Simulation summary

crystal  space group  system  theory  remark  result
ZrNi₂Zn  Fm3̄m  -  r2SCAN meta-GGA  -  reflectivity at 450 nm 43 %; reflectivity at 550 nm 53 %; reflectivity at 633 nm 47 %; reflectivity at 650 nm 45 %
Sr₅Sn₂  -  film, in (001) orientation,, thickness ~8 Å, Pb replacing the outermost Sn atoms  HSEsol  -  calculated direct band gap 0.229 eV
BeZnS₂  P4̄m2  -  r2SCAN meta-GGA  -  conduction-band effective mass 0.41 m_e
YScF₆  Fm3̄m  -  r2SCAN shifted to the HSE06 gap  -  photon energy at which the direct absorption coefficient reaches 10 μm⁻¹ 9.85 eV; linear absorption coefficient (direct transitions, 589 nm) 0.00 per μm; η_max of an ideal 0.5 μm thick solar cell (direct transitions only) 0.0 %
Ga₂InNSb₂  Cm  -  vdW-DF-C09  -  V/N 23.9 Å³ per atom
CaSn(010) slab  Cmcm  terminated by Ca over Sn  r2SCAN meta-GGA  -  surface energy 0.44 J/m^2
BaSr₂MgCl₈  P2/m  -  r2SCAN+rVV10  -  convex hull distance ΔE_hull 102 meV atom⁻¹; E_coh per atom 4.22 eV per atom; mass density 2.87 g/cm^3
SrPb₃Te₄  Cmmm  -  r2SCAN meta-GGA  doubtful  hole effective mass (harmonic mean over directions) 0.155 m_e
Cu₂FeGeS₄  I4̄  -  HSE06 hybrid DFT  -  calculated minimum direct band gap 1.93 eV
NbWMo  Fmm2  -  r2SCAN meta-GGA  -  EFG tensor eigenvalue V_zz for Nb 3.96 ×10²¹ V/m²; EFG asymmetry parameter η at the Nb site 0.41; size of the Nb NMR quadrupolar coupling C_Q 30.6 MHz; position of the highest-frequency peak in the niobium NQR spectrum 5.03 MHz; EFG tensor eigenvalue V_zz for W -5.34 ×10²¹ V/m²; EFG asymmetry parameter η at the W site 0.54
Ru₂Al₃  I4/mmm  -  r2SCAN meta-GGA  -  modulus of elasticity in shear 121 GPa; Young's modulus 301 GPa
TiC/In₂AsP (110) interface  -  -  r2SCAN with HSE06 band edges  this method failed a lab check: a barrier's change between two contacts on one III–V crystal; this method failed a lab check: a barrier's change between two nitrides or other such compounds on Si or Ge  E_c − E_F at the interface -0.26 eV; E_F − E_v at the interface 1.01 eV
TlNbF8  Amm2  on the lattice of ScNbF8  GGA-PBEsol  -  static ε_r 12.6
LaPtAuGa₂  P4/nmm  -  r2SCAN meta-GGA  -  nearest-neighbour bond length d(Pt–Ga) 2.53 Å; nearest-neighbour bond length d(Au–Ga) 2.55 Å; nearest-neighbour bond length d(La–Au) 3.35 Å
cubic HoMg (100)/orthorhombic Sb₂Se₃ (100) interface  -  -  r2SCAN+rVV10  -  d_min (film–substrate) 2.68 Å; interface dipole potential -1.55 eV
Hg₂Zn₃S₂Te₃  R3m  shear strain of +4.5% between the [11̄00] and [112̄0] directions  r2SCAN meta-GGA  -  lowest ω_opt(Γ) (< 0 if imaginary) 17.11 cm⁻¹